## Rb2Zn2SbAs [Pmmn]
r2SCAN+rVV10 results
volume of the unit cell: 364.2 Å³
number of atoms in the cell: 12

## ZnCd4S2Te3 [R3m]
PET-MAD-S 1.6 (machine-learned potential) results
volume of the unit cell (hexagonal axes): 891.3 Å³
number of formula units Z: 3

## Hg3Zn3STe5 [P3m1]
DFT (PBEsol) results
volume of the unit cell: 356.3 Å³
number of formula units Z: 1

## Sn2PbGe3Te6 [P1]
r2SCAN meta-GGA results
volume of the unit cell (Z = 1): 375.1 Å³

## MgLiSn [F-43m]
MS2 results
volume of the unit cell (12 atoms): 257.4 Å³

## MgIr2 [P63/mmc]
MACE-MPA-0 (machine-learned potential) results
volume of the unit cell (12 atoms): 196.2 Å³

## Ti4Fe5Ga [P4/mmm]
r2SCAN meta-GGA results
volume of the unit cell: 125.1 Å³
number of atoms in the cell: 10

## Ca2TeH2 [I4/mmm]
r2SCAN meta-GGA results
volume of the unit cell (10 atoms): 190.3 Å³

## In3GaP4 [Pmm2]
WC results
volume of the unit cell: 195.7 Å³
number of formula units Z: 1
volume per atom: 24.46 Å³

## Ce2Sn5Bi [I4/mmm]
r2SCAN meta-GGA results
volume of the unit cell: 436.8 Å³
number of atoms in the cell: 16

## wurtzite SiGe [P63mc]
DFT-LDA results
volume of the unit cell: 82.77 Å³
number of formula units Z: 2
volume per atom: 20.69 Å³

## Sc3InN4 [Pmmm]
rev-vdW-DF2 results
volume of the unit cell: 93.85 Å³
number of formula units Z: 1

## Bi2S2Se [Immm]
DFT (PBEsol) results
volume of the unit cell: 294.6 Å³
number of atoms in the cell: 10
volume per atom: 29.46 Å³

## YSc2InN4 [R3m]
TM results
volume of the unit cell (hexagonal axes): 300.5 Å³
number of atoms in the cell: 24

## α-dicobalt silicide
r2SCAN+rVV10 results
volume of the unit cell: 124.3 Å³
number of atoms in the cell: 12

## FeMo7(P2O7)8 [P-1]
r2SCAN+U results
volume of the unit cell (80 atoms): 1038 Å³
volume per atom: 12.97 Å³

## RhCuAl2 [C2/m]
PW91 results
volume of the unit cell (8 atoms): 112.5 Å³
volume per atom: 14.06 Å³

## Ce2GdSi6 [P6/mmm]
r2SCAN meta-GGA results
volume of the unit cell (Z = 1): 176.8 Å³
volume per atom: 19.64 Å³

## YCu2TlP2 [P-3m1]
r2SCAN meta-GGA results
volume of the unit cell (Z = 1): 117.9 Å³

## hcp Hf [P63/mmc]
DFT (PBE) results
volume of the unit cell: 44.90 Å³
number of atoms in the cell: 2

## C22H12Se2 [P1]
rVV10 results
volume of the unit cell: 773.1 Å³
number of atoms in the cell: 72

## Sm2Mg3Hg [R-3m]
r2SCAN meta-GGA results
volume of the unit cell (hexagonal axes, 18 atoms): 451.3 Å³

## Co3Sn2 [Pnma]
r2SCAN meta-GGA results
volume of the unit cell: 305.8 Å³
number of formula units Z: 4

## NiPt2Pd [P4/mmm]
r2SCAN+rVV10 results
volume of the unit cell: 55.82 Å³
number of formula units Z: 1

## Lu2RuSn2 [Pbam]
r2SCAN meta-GGA results
volume of the unit cell: 226.1 Å³
number of formula units Z: 2

## TiSi5C6 [P3m1]
GFN1-xTB (tight binding) results
volume of the unit cell: 135.5 Å³
number of formula units Z: 1

## SrIn4 [I4/mmm]
PET-OMAD-S (machine-learned potential) results
volume of the unit cell (Z = 2): 284.6 Å³

## La3YAl8 [P-4m2]
PET-OMAD-S (machine-learned potential) results
volume of the unit cell: 253.2 Å³
number of formula units Z: 1
volume per atom: 21.10 Å³

## TaMo2Si6 [C2/m]
r2SCAN meta-GGA results
volume of the unit cell: 247.7 Å³
number of formula units Z: 2

## Li12Cl9I2Br [C2/m]
MACE-MPA-0 (machine-learned potential) results
volume of the unit cell (Z = 2): 924.7 Å³
volume per atom: 19.26 Å³

## BaSnAs [P21/m]
HSE06 hybrid DFT results
volume of the unit cell: 195.7 Å³
number of formula units Z: 2

## Sc4YB2N7 [Cm]
DFT (PBE) results
volume of the unit cell: 338.2 Å³
number of atoms in the cell: 28